Computed values

According to GFN1-xTB (tight binding), aluminium arsenide (AlAs) has a unit cell volume of 173.7 Å³ and a number of atoms in the cell of 8.
At the r²SCAN level, AgV₃ [No. 65] shows a unit cell volume (Z = 2) of 114.3 Å³.
At the PBEsol level, V₂W [No. 12] shows a unit cell volume of 83.43 Å³ and a number of formula units Z of 2.
According to PBE+D3(BJ), Br₈CdHg₃ [No. 111] has a unit cell volume of 398.4 Å³ and a number of formula units Z of 1.
According to r²SCAN, α-manganese(II) orthogermanate has a unit cell volume of 338.2 Å³, a number of atoms in the cell of 28 and a volume per atom of 12.08 Å³.
According to r²SCAN, Co₂In₅Sc₂Zr₂ [No. 10] has a unit cell volume of 223.7 Å³ and a number of atoms in the cell of 11.
At the r2SCAN+U level, CdCu₃FeGaO₁₂Ta₂ [No. 2] shows a unit cell volume (Z = 1) of 210.4 Å³.
According to r2SCAN+rVV10, LiMo₃Re₃Te₈ [No. 146] has a unit cell volume (hexagonal axes) of 1091 Å³ and a number of atoms in the cell of 45.